Computed values

| crystal | space group | functional | m$_e$* [m0] |
|---|---|---|---|
| NpSnCl$_5$ | P2$_1$/m, #11 | r2SCAN+rVV10 | 1.90 |
| Na4TiS4 | P-421c | r2SCAN meta-GGA | 2.70 |